{"formula": "SnSe2", "sg": "No. 14", "xc": "SevenNet-0+D3(BJ) (machine-learned potential)", "remark": "doubtful: it relaxed to a cell whose proportions differ from the given one's by over 8%", "conventional cell volume [Å³]": 702.9, "number of formula units Z": 8, "volume per atom [Å³]": 29.29}
{"formula": "Ni2Pt3", "sg": "No. 139", "xc": "r²SCAN", "conventional cell volume [Å³]": 135.7, "number of formula units Z": 2}
{"formula": "LiInSn", "sg": "No. 194", "xc": "PET-OMAD-S (machine-learned potential)", "conventional cell volume (6 atoms) [Å³]": 138.2, "volume per atom [Å³]": 23.04}
{"formula": "Au2AgIn2Sn", "sg": "No. 115", "xc": "BEEF-vdW", "conventional cell volume [Å³]": 151.3, "number of formula units Z": 1, "volume per atom [Å³]": 25.21}
{"formula": "PBr2Cl11", "sg": "No. 5", "xc": "r2SCAN+D4", "conventional cell volume [Å³]": 875.6, "number of formula units Z": 2}
{"formula": "BaAl2PbO6", "sg": "No. 123", "xc": "MACE-MPA-0 (machine-learned potential)", "conventional cell volume (10 atoms) [Å³]": 118.4}
{"formula": "HfSn3S6Se2", "sg": "No. 156", "xc": "HSE06+D3", "conventional cell volume [Å³]": 290.2, "number of atoms in the cell": 12}
{"formula": "NO2Br", "sg": "No. 62", "xc": "r2SCAN+rVV10", "conventional cell volume [Å³]": 300.2, "number of atoms in the cell": 16}
{"formula": "Mg2ZnO3", "sg": "No. 164", "xc": "r²SCAN", "conventional cell volume (6 atoms) [Å³]": 56.64}
{"formula": "Ti2Nb", "sg": "No. 139", "xc": "WC", "conventional cell volume (6 atoms) [Å³]": 101.6}
{"formula": "Ag3PTe4", "sg": "No. 31", "xc": "r2SCAN+rVV10", "conventional cell volume [Å³]": 475.2, "number of atoms in the cell": 16}
{"formula": "Sc4MgSnC2", "sg": "No. 187", "xc": "r²SCAN", "conventional cell volume [Å³]": 150.8, "number of atoms in the cell": 8}